DFT results

| formula | space group | theory | result |
|---|---|---|---|
| delta-SrSiO$_3$ | - | r2SCAN | volume of the unit cell (30 atoms) 446.1 Å³ |
| RbLiGeF$_6$ | P312, #149 | LDA | volume of the unit cell 130.9 Å³; number of formula units Z 1 |
| NaBaAgVSe$_4$ | I-4, #82 | PBEsol | volume of the unit cell (16 atoms) 422.1 Å³; volume per atom 26.38 Å³ |
| HfTiSn$_2$O$_8$ | P3m1, #156 | MACE-MPA-0 (machine-learned potential) | volume of the unit cell 345.5 Å³; number of atoms in the cell 12 |
| Nb$_2$MnPd$_9$ | P4/mmm, #123 | r2SCAN | volume of the unit cell 182.2 Å³; number of atoms in the cell 12 |
| Mg5Zr4 | I4/mmm | PBEsol | volume of the unit cell (Z = 2) 399.4 Å³ |
| ReCoCuPb | F-43m, #216 | PBE | volume of the unit cell (Z = 4) 245.1 Å³; volume per atom 15.32 Å³ |
| rutile GeO$_2$ | P4$_2$/mnm, #136 | PET-OMat-S (machine-learned potential) | volume of the unit cell (Z = 2) 58.56 Å³; volume per atom 9.760 Å³ |